Calculated properties

Crystal & Space group & Case & Theory & Result \\
\hline
CaNi3(P2O7)2 & P21/c & - & r²SCAN+U & distance to the next valence band of its spin 0.06 eV \\
sulvanite-type copper tantalum telluride & - & - & r2SCAN & energy of formation -0.3 eV/atom \\
Cs2Mn3PuF12 & C2/m & - & r²SCAN+U & band centre from the Fermi level (filled shells, Pu 5f) -1.61 eV; electrons per atom (filled shells, F 2p) 5.7; band centre from the Fermi level (filled shells, F 2p) -5.21 eV \\
tetragonal zirconia & - & O(i), in the growth that favours it most & r²SCAN with HSE06 band edges & formation energy with Fermi level in mid gap 2.20 eV \\